CoMnTe<sub>2</sub> (P-4m2, #115) by r2SCAN + SOC -> MAE/V 5.17 MJ/m³, magnetic anisotropy energy (MAE) 1.6 meV per magnetic atom
ZrCuIn2 (P4/mmm) by TM -> electronic density of states near the Fermi level (within about 0.2 eV) 0.365 states/eV per atom, Fermi-surface average of v<sub>F</sub> 5.910 10⁵ m/s
Ga<sub>2</sub>Te<sub>2</sub>S (Cc, #9), temperature: 300 by Boltzmann equation in PBEsol -> mean κ<sub>L</sub> at 300 K (BTE, PBEsol) 3.28 W/m-K, smallest principal value of the PBEsol BTE lattice thermal conductivity tensor at 300 K 2.58 W/m-K, ratio of highest to lowest directional lattice thermal conductivity at 300 K from the Boltzmann transport equation with PBEsol 1.62, average phonon linewidth-to-frequency ratio at 300 K from the Boltzmann transport equation with PBEsol 1.27 %, relative contribution of phonon coherences to the lattice thermal conductivity at 300 K (BTE, PBEsol) 1.93 %
rutile SnO2 (P42/mnm), F on O's site next to a vacancy of Sn by r²SCAN (remark: F_O–v_Sn can rearrange into a lower defect; v_Sn(-4) may not be converged; v_Sn can rearrange into a lower defect) -> pair binding energy for (F<sub>O</sub>–v<sub>Sn</sub>)′′′ from F<sub>O</sub><sup>•</sup> + v<sub>Sn</sub>′′′′ (positive = bound) 2.77 eV
Sc<sub>4</sub>AlSeS<sub>2</sub> (P2/m, #10) by HSE06 -> volume per atom 19.3 Å^3/atom
In3SbSe6 (P21/m), Se vacancy, site 2e at 0.64 0.25 0.06, in the growth that favours it most by r2SCAN+rVV10 with HSE06 band edges (remark: further charges may be stable; By its imaginary polar vibration the perfect crystal would distort at 0 K, and these numbers are for the undistorted form) -> defect formation energy E^f for a mid-gap Fermi level 0.36 eV
KIn4I5 (I4/m) by r2SCAN+rVV10 -> volume per atom 41.3 Å^3/atom
NaFeCr<sub>2</sub>O<sub>8</sub> (C2/m, #12) by r2SCAN+U -> NN Cr–O separation 1.59 Å, NN Fe–O separation 1.99 Å, NN Na–O separation 2.41 Å
Co3Zn5 (Fmmm) by r²SCAN -> electronic DOS at the Fermi energy 0.43 per eV per atom
Sr<sub>3</sub>LaMnCrO<sub>8</sub> (Amm2, #38), for T = 600 K by r2SCAN+U -> median phonon mean free path for heat conduction 20 nm, median v<sub>g</sub> (heat carriers) 3.5 km/s, median τ<sub>ph</sub> (heat carriers) 5.4 ps
LaMgAg<sub>2</sub> (P6<sub>3</sub>/mmc, #194) by r²SCAN -> shear modulus G 22.5 GPa, tensile modulus 60.0 GPa, Poisson's ratio σ 0.33, D<sub>calc</sub> 6.53 g cm⁻³, K 60.2 GPa, universal anisotropy 0.06
CaRuIrAs2 (I-4m2) by r²SCAN -> maximum ρλ over the transport axes 19.3 ×10⁻¹⁶ Ω m²
SrYAuSe<sub>3</sub> (010) (P2<sub>1</sub>/m, #11), 6.1-Å-thick slab by r²SCAN -> calculated lowest direct band-gap energy E<sub>dir</sub> 1.337 eV
Tl<sub>2</sub>Au<sub>2</sub>P<sub>2</sub>Se<sub>6</sub> (100) (C2/m, #12), outermost layer Se, subsurface Tl, from the bulk band edges by r2SCAN+rVV10 -> conduction band minimum below the vacuum level 4.06 eV
ScZr2TiCo2 (Ibam) by r²SCAN -> Co 3d orbital occupancy per atom 7.9, centre of gravity of the occupied Co 3d states with respect to the Fermi energy -1.80 eV
C<sub>5</sub>H<sub>5</sub>BrCuN<sub>3</sub>O<sub>2</sub> (P2<sub>1</sub>/c, #14) by r2SCAN+rVV10 -> shear modulus G 6.0 GPa, tensile modulus 16.1 GPa, Poisson's ratio σ 0.35, D<sub>calc</sub> 2.51 g cm⁻³, K 16.7 GPa, universal anisotropy 3.3
In2GaP3 (P3m1), -0.75% biaxial strain in the (0001) plane by PBEsol -> lowest ω<sub>opt</sub>(Γ) (< 0 if imaginary) 46.27 1/cm, lattice thermal conductivity at 300 K, averaged over x, y and z 33.19 W/m-K, 300 K lattice thermal conductivity (LTC) transverse to the c axis 33.93 W/m-K, lattice thermal conductivity κ<sub>L</sub> along c at 300 K 31.71 W/m-K, κ<sub>l</sub>,avg (300 K, no isotope scattering) 33.78 W/m-K
CrTi3Te6 (C2/m), (31-1) surface by r²SCAN -> γ<sub>surf</sub> 0.39 J/m2
TiMo6 (R-3m) by r²SCAN -> reflectance trough wavelength 410 nm, reflectance at the dip 55 %
Sb<sub>2</sub>Se<sub>2</sub>S (R-3m, #166), conduction electrons by r2SCAN + SOC (remark: The undoped crystal's own electrons and holes change the coefficient by 10 μV/K or more up to 10¹⁸ per cm³ at 300 K, up to 10¹⁹ at 600 K and up to 10¹⁹ at 900 K, and the second set's often at heavier doping and lower temperature too. Those values, of which some even have their sign reversed, hang on the gap, and on giving electrons and holes the same relaxation time. r2SCAN usually makes a gap too narrow. HSE06 gives these bands a gap of 0.18 eV) -> thermopower S with 1e+19 carriers/cm³ at 900 K -84 μV K⁻¹, thermopower S with 1e+20 carriers/cm³ at 900 K -136 μV K⁻¹
Y<sub>6</sub>Al<sub>2</sub>ON (Fm-3m, #225) by r²SCAN -> interband imaginary permittivity ε″ at 0.5 eV 3.1, interband imaginary permittivity ε″ at 0.75 eV 0.89, interband imaginary permittivity ε″ at 1 eV 5.8, interband imaginary permittivity ε″ at 1.25 eV 14, interband imaginary permittivity ε″ at 1.5 eV 19, interband imaginary permittivity ε″ at 2 eV 31
BaCaMg<sub>2</sub>Pd (P4/mmm, #123) by r²SCAN -> unscreened Drude plasma energy 3.53 eV, minimum unscreened ħω_p over polarizations 3.47 eV, lowest plasmon frequency 9.19 eV, plasmonic quality factor −ε<sub>1</sub>/ε<sub>2</sub> at 633 nm 0.19, total solar absorptance of an opaque surface 47 %, light transmittance τ<sub>v</sub> of a 10 nm layer 39 %
ZrTaZn<sub>6</sub> (P4/mmm, #123) by r²SCAN -> 11 component of the elastic stiffness tensor in Voigt notation 174 GPa, 12 component of the elastic stiffness tensor in Voigt notation 97.7 GPa, 13 component of the elastic stiffness tensor in Voigt notation 97.9 GPa, 33 component of the elastic stiffness tensor in Voigt notation 178 GPa, 44 component of the elastic stiffness tensor in Voigt notation 87.9 GPa, 66 component of the elastic stiffness tensor in Voigt notation 86.4 GPa
NaLi<sub>5</sub>Zn<sub>3</sub>Se<sub>3</sub>S<sub>3</sub> (P31m, #157) by r²SCAN -> enthalpy of formation -1.23 eV atom⁻¹